| formula | space group | theory | result |
|---|---|---|---|
| Ba3Lu4O9 | #155 | r2SCAN | shear modulus 58.3 GPa; Young's modulus 150 GPa; Poisson ratio 0.29; density 8.06 g/cm³; hydrostatic bulk modulus 118 GPa; universal anisotropy index 0.40 |
| YAg6Zn6 | #71 | r2SCAN | shear modulus 30.0 GPa; Young's modulus 81.9 GPa; Poisson ratio 0.36; density 8.70 g/cm³; hydrostatic bulk modulus 99.8 GPa; universal anisotropy index 0.70 |
| BeSiAsP | #9 | r2SCAN | shear modulus 70 GPa; Young's modulus 167 GPa |
| C24H28B2N16O2Sr | #2 | r²SCAN+rVV10 | shear modulus 5.4 GPa; Young's modulus 14.2 GPa; Poisson ratio 0.32; density 1.49 g/cm³; hydrostatic bulk modulus 11.7 GPa; universal anisotropy index 3.3 |